Computed values

| Crystal | Symmetry | Theory | Spin contribution to the Cu magnetic moment [μ_B] |
|---|---|---|---|
| orthorhombic Rb2CuCl4 | Cmce, orthorhombic | revTPSS | 0.56 |
| francisite (BiCu3O2(SeO3)2Cl) | - | PBE0 | 0.76 |